With DFT-r2SCAN, we obtain for YSc2Cu2Ga2 (R-3m, no. 166) a R(450 nm) of 41 %, a R(550 nm) of 52 %, a R(633 nm) of 51 % and a R(650 nm) of 52 %.
With DFT-r2SCAN, we obtain for VMo2Ir3 (Pmmm) a R(450 nm) of 62 %, a R(550 nm) of 63 %, a R(633 nm) of 60 % and a R(650 nm) of 60 %.
With DFT-r2SCAN, we obtain for La4RhAu3 (Pmm2) a R(450 nm) of 43 %, a R(550 nm) of 49 %, a R(633 nm) of 55 % and a R(650 nm) of 55 %.
With r2SCAN+U, we obtain for CdMn7O12 (Im-3, no. 204) a R(450 nm) of 14 %, a R(550 nm) of 16 %, a R(633 nm) of 15 % and a R(650 nm) of 15 %.
With DFT-r2SCAN, we obtain for CoCuZnGa (P4mm, no. 99) a R(450 nm) of 49 %, a R(550 nm) of 45 %, a R(633 nm) of 57 % and a R(650 nm) of 58 %.
Calculations on HfZrAu (P4/mmm, no. 123) with DFT-r2SCAN yield a R(450 nm) of 55 %, a R(550 nm) of 53 %, a R(633 nm) of 54 % and a R(650 nm) of 54 %.
With DFT-r2SCAN, we obtain for Ni3Zn2Al2 (R-3m) a R(450 nm) of 42 %, a R(550 nm) of 61 %, a R(633 nm) of 69 % and a R(650 nm) of 69 %.
Calculations on Nb2PtS6 (C2/m, no. 12) with r2SCAN+rVV10 yield a R(450 nm) of 34 %, a R(550 nm) of 34 %, a R(633 nm) of 33 % and a R(650 nm) of 32 %.
Calculations on SrPd4Ag2 (I4/mmm, no. 139) with DFT-r2SCAN yield a R(450 nm) of 42 %, a R(550 nm) of 46 %, a R(633 nm) of 50 % and a R(650 nm) of 50 %.
With r2SCAN+rVV10, we obtain for CaAgBi (Pnma, no. 62) a R(450 nm) of 54 %, a R(550 nm) of 51 %, a R(633 nm) of 46 % and a R(650 nm) of 45 %.
Calculations on Ca2Mg3Zn (P63/mmc) with DFT-r2SCAN yield a R(450 nm) of 72 %, a R(550 nm) of 75 %, a R(633 nm) of 79 % and a R(650 nm) of 79 %.
Calculations on Ag8Zn4Ga (C2/m, no. 12) with DFT-r2SCAN yield a R(450 nm) of 72 %, a R(550 nm) of 75 %, a R(633 nm) of 78 % and a R(650 nm) of 79 %.
With DFT-r2SCAN, we obtain for Ti4MoC4N (R-3m, no. 166) a R(450 nm) of 42 %, a R(550 nm) of 37 %, a R(633 nm) of 37 % and a R(650 nm) of 37 %.
Calculations on TcTeS (F-43m) with DFT-r2SCAN yield a R(450 nm) of 48 %, a R(550 nm) of 39 %, a R(633 nm) of 46 % and a R(650 nm) of 46 %.
With r2SCAN+rVV10, we obtain for K3AgAu2Cl9 (P-3m1, no. 164) a R(450 nm) of 2 %, a R(550 nm) of 19 %, a R(633 nm) of 51 % and a R(650 nm) of 58 %.
With r2SCAN+rVV10, we obtain for InSn4Te5 (Immm, no. 71) a R(450 nm) of 69 %, a R(550 nm) of 71 %, a R(633 nm) of 76 % and a R(650 nm) of 75 %.